Simulation summary

[r2SCAN+rVV10] phosphorene/HfS3 van der Waals heterostructure: E_bind = 17.4 meV Å⁻², interlayer separation = 3.45 angstrom, interfacial dipole shift = 0.0957 eV
[r2SCAN+rVV10] ZrSeS/WSTe van der Waals heterostructure (remark: unreliable, as it has next to no gap): E_bind = 16.58 meV Å⁻², interlayer separation = 3.577 angstrom, interfacial dipole shift = 0.595 eV
[r2SCAN+rVV10] GaS on Mo0.5W0.5Se2: E_bind = 14.8 meV Å⁻², interlayer separation = 3.52 angstrom, interfacial dipole shift = -0.0269 eV
[r2SCAN+rVV10] antimonene on In2Se3-oct (remark: unreliable, as it has next to no gap): E_bind = 13.6 meV Å⁻², interlayer separation = 3.52 angstrom, interfacial dipole shift = -0.600 eV
[r2SCAN+rVV10] PtTeSe/Mo0.25W0.75S2 van der Waals heterostructure: E_bind = 16.1 meV Å⁻², interlayer separation = 3.39 angstrom, interfacial dipole shift = 0.0626 eV
[r2SCAN+rVV10] MgAl2Se4/MoSTe van der Waals heterostructure: E_bind = 14.16 meV Å⁻², interlayer separation = 3.775 angstrom, interfacial dipole shift = -0.045 eV
[r2SCAN+rVV10] GaS/WSi2N4 van der Waals heterostructure: E_bind = 16.7 meV Å⁻², interlayer separation = 3.36 angstrom, interfacial dipole shift = 0.0820 eV
[r2SCAN+rVV10] PtTe2 on GaGeTe: E_bind = 13.3 meV Å⁻², interlayer separation = 3.85 angstrom, interfacial dipole shift = 0.121 eV